## trigonal LiPdIrF6 (P-31c)
r2SCAN results
principal component of the electric field gradient at the lithium site: -0.022 ×10²¹ V/m²
Li quadrupolar asymmetry parameter ηQ: 0.00
Li NQCC (absolute value): 0.021 MHz
highest NQR transition frequency for Li: 0.011 MHz
principal component of the electric field gradient at the fluorine site: 15.2 ×10²¹ V/m²
F quadrupolar asymmetry parameter ηQ: 0.59

## NaYIn2Br6 (R3)
PET-OMat-S (machine-learned potential) results
bulk modulus B0: 14 GPa

## hexagonal PaHCl2 (P63/mmc)
r2SCAN+rVV10 results
per-atom electron population of the occupied Cl(3p) states: 5.2
centroid of the occupied Cl 3p PDOS (EF = 0): -6.00 eV

## Ca5CuSi3 (P63/mcm)
r2SCAN results
volume: 24.9 Å^3/atom

## KTl3In2Cl6 (C2/m)
HSE06 results
calculated Eg (direct): 2.86 eV
calculated band gap in the presence of spin-orbit coupling: 2.73 eV
calculated direct gap Eg,dir with spin-orbit coupling included: 2.73 eV

## Sr3(AsO4)2 (R-3m), holes
HSE06 with spin–orbit coupling results
900 K Seebeck coefficient when doped to 1e+18 carriers per cubic centimeter: 858 uV/K
900 K Seebeck coefficient when doped to 1e+19 carriers per cubic centimeter: 659 uV/K
900 K Seebeck coefficient when doped to 1e+20 carriers per cubic centimeter: 461 uV/K
900 K Seebeck coefficient when doped to 1e+21 carriers per cubic centimeter: 265 uV/K

## Sn0.77Zn0.13W0.1O1.97 glass
r2SCAN with HSE06's shift results
remark: a learned potential made the glass
calculated E_Tauc: 2.836 eV
refractive index at a wavelength of 633 nm: 2.046

## tetragonal AgCuCdSiSe4 (I-4), vacancy on the Se sublattice, growth conditions most conducive to defect formation
r2SCAN with HSE06 band edges results
defect formation energy ΔHD,q (q = +2, EF = EV): 1.24 eV
defect formation energy ΔHD,q (q = 0, EF = EV): 1.76 eV
defect formation energy ΔHD,q (q = -1, EF = EV): 3.05 eV
defect formation energy ΔHD,q (q = -2, EF = EV): 4.70 eV